Crystal, Space group, Functional, Result
SrCaPd2Zn, Imm2, r²SCAN, unit cell volume 226.1 Å³; number of formula units Z 2; volume per atom 22.61 Å³
MgN2, I4/mmm, PET-OMAD-S (machine-learned potential), unit cell volume (Z = 2) 57.70 Å³
ordered CdS0.5Se0.5, P3m1, PET-OMat-S (machine-learned potential), unit cell volume (4 atoms) 112.0 Å³
ordered Sr0.5Ca0.5TiO3, Imm2, rigid-ion Morse (force field), unit cell volume 234.1 Å³; number of atoms in the cell 20; volume per atom 11.70 Å³
zinc monoselenide, P63/mmc, LDA, unit cell volume (4 atoms) 73.19 Å³
KTaF6, P42/mcm, r2SCAN+rVV10, unit cell volume 259.2 Å³; number of formula units Z 2; volume per atom 16.20 Å³
BaCuSb2, Cmcm, r2SCAN+rVV10, unit cell volume (Z = 4) 439.2 Å³
ordered Mg0.4Zn0.6Se0.2Te0.8, R3m, vdW-DF-cx, unit cell volume (hexagonal axes) 872.0 Å³; number of atoms in the cell 30; volume per atom 29.07 Å³